Calculated properties

[r²SCAN+rVV10] melt-quenched amorphous Si16.7Ti8.3Zr8.3O66.7 (remark: a learned potential made the glass): optical dielectric constant = 3.22, εs = 9.40